compound; space group; system; method; result
PrAuSn; P63mc; valence-band holes; HSE06; "thermopower at 900 K for a doping level of 1e+18 cm⁻³ -16 uV/K; thermopower at 900 K for a doping level of 1e+19 cm⁻³ -15 uV/K; thermopower at 900 K for a doping level of 1e+20 cm⁻³ -5 uV/K"
double perovskite Ba2CaMoO6; -; conduction electrons; r2SCAN + spin-orbit coupling; "thermopower at 900 K for a doping level of 1e+18 cm⁻³ -743 uV/K; thermopower at 900 K for a doping level of 1e+19 cm⁻³ -545 uV/K; thermopower at 900 K for a doping level of 1e+20 cm⁻³ -348 uV/K; thermopower at 900 K for a doping level of 1e+21 cm⁻³ -162 uV/K"